{"compound": "ZrVMo14", "space_group": "Cmmm, orthorhombic", "method": "r2SCAN", "conventional cell volume (32 atoms) [Å³]": 505.3}
{"compound": "KS3", "space_group": "C2, monoclinic", "method": "PBEsol", "cell volume V (Z = 4) [Å³]": 471.0}
{"compound": "BaNCSI", "space_group": "P21/m, monoclinic", "method": "PBEsol", "volume of the conventional unit cell [Å³]": 259.3, "number of formula units Z": 2}
{"compound": "Y9Al3SO2", "space_group": "P-3m1, trigonal", "method": "r2SCAN", "cell volume V (15 atoms) [Å³]": 342.4}
{"compound": "Sr2TiSnO6", "space_group": "Fm-3m", "method": "rigid-ion Morse (force field)", "unit-cell volume [Å³]": 509.4, "number of formula units Z": 4}
{"compound": "Ca4PrO(BO3)3", "space_group": "Cm", "method": "HSE06", "cell volume V [Å³]": 463.7, "number of formula units Z": 2}
{"compound": "Li5MnH8", "space_group": "Cmmm", "method": "r2SCAN", "cell volume V (Z = 2) [Å³]": 246.7}
{"compound": "Ti2Rh2CoCuAl2", "space_group": "P-4m2, tetragonal", "method": "r2SCAN", "unit-cell volume [Å³]": 108.7, "number of formula units Z": 1}
{"compound": "NaYOsH6", "space_group": "F-43m, cubic", "method": "r2SCAN+rVV10+SOC", "unit cell volume [Å³]": 342.8, "number of atoms in the cell": 36, "volume per atom [Å³]": 9.523}
{"compound": "Ag2CoAl3", "space_group": "P4/mmm, tetragonal", "method": "PET-OMat-S (machine-learned potential)", "conventional cell volume [Å³]": 90.10, "number of atoms in the cell": 6}
{"compound": "Cd2STe", "space_group": "Pmc21", "method": "HSE06", "conventional cell volume [Å³]": 241.0, "number of formula units Z": 2}
{"compound": "Cs2GeCl4Br2", "space_group": "I4/mmm, tetragonal", "method": "PET-OMAD-S (machine-learned potential)", "volume of the conventional unit cell [Å³]": 554.8, "number of formula units Z": 2, "volume per atom [Å³]": 30.82}
{"compound": "Rh5Ge2Si", "space_group": "Pbam, orthorhombic", "method": "r2SCAN", "conventional cell volume (16 atoms) [Å³]": 220.8}
{"compound": "Sr2ZnF6", "space_group": "I4/mmm", "method": "LDA", "volume of the unit cell (Z = 2) [Å³]": 225.7, "volume per atom [Å³]": 12.54}
{"compound": "ErMgGa", "space_group": "P-62m, hexagonal", "method": "r2SCAN", "volume of the unit cell [Å³]": 195.8, "number of formula units Z": 3}
{"compound": "W4Mo3N7", "space_group": "P3m1", "method": "r2SCAN", "unit cell volume [Å³]": 143.0, "number of atoms in the cell": 14}
{"compound": "NaAg4P2", "space_group": "R-3m, rhombohedral", "method": "SevenNet-0 (machine-learned potential)", "cell volume V (hexagonal axes, Z = 3) [Å³]": 406.6, "volume per atom [Å³]": 19.36}
{"compound": "(AsF3)(BF3)", "space_group": "P1", "method": "r2SCAN+rVV10", "unit-cell volume [Å³]": 110.7, "number of formula units Z": 1}
{"compound": "CsZr3Se6", "space_group": "P-31m, trigonal", "method": "r2SCAN", "unit cell volume [Å³]": 340.5, "number of atoms in the cell": 10}
{"compound": "ZnIn2TeS3", "space_group": "P2/m, monoclinic", "method": "r2SCAN+rVV10", "volume of the conventional unit cell (Z = 2) [Å³]": 355.3}
{"compound": "MgCd4Se5", "space_group": "I-4, tetragonal", "method": "r2SCAN", "unit cell volume [Å³]": 566.0, "number of formula units Z": 2, "volume per atom [Å³]": 28.30}
{"compound": "Hf5Hg4Al", "space_group": "P4/mmm, tetragonal", "method": "PBEsol+SOC", "conventional cell volume [Å³]": 195.0, "number of formula units Z": 1, "volume per atom [Å³]": 19.50}
{"compound": "BSe", "space_group": "C2/m, monoclinic", "method": "vdW-DF-cx", "volume of the unit cell [Å³]": 396.2, "number of formula units Z": 12, "volume per atom [Å³]": 16.51}
{"compound": "BaTi2PdAs4", "space_group": "Pbcm", "method": "r2SCAN", "cell volume V (32 atoms) [Å³]": 671.4, "volume per atom [Å³]": 20.98}
{"compound": "Nb5Ru4Si4", "space_group": "I4/m, tetragonal", "method": "r2SCAN", "volume of the unit cell [Å³]": 392.3, "number of formula units Z": 2}
{"compound": "Y2Cu5Bi", "space_group": "Pmm2, orthorhombic", "method": "r2SCAN", "unit cell volume [Å³]": 1493, "number of formula units Z": 10}
{"compound": "CaAgTe2", "space_group": "P4/mmm, tetragonal", "method": "TPSS", "unit-cell volume (4 atoms) [Å³]": 116.0, "volume per atom [Å³]": 29.00}
{"compound": "Cd8S2Te3Se3", "space_group": "P1", "method": "Stillinger-Weber (force field)", "unit cell volume [Å³]": 465.9, "number of atoms in the cell": 16}
{"compound": "SnZrSe2Te2", "space_group": "Cm, monoclinic", "method": "rev-vdW-DF2", "cell volume [Å³]": 353.3, "number of atoms in the cell": 12}
{"compound": "ZrGeO4", "space_group": "I-4m2, tetragonal", "method": "LDA", "cell volume V [Å³]": 146.3, "number of formula units Z": 2}
{"compound": "LiBeAs", "space_group": "P-6m2, hexagonal", "method": "r2SCAN", "cell volume V [Å³]": 42.75, "number of atoms in the cell": 3}
{"compound": "RuRh2Pd", "space_group": "P4/mmm, tetragonal", "method": "mBEEF", "unit-cell volume (Z = 1) [Å³]": 54.79}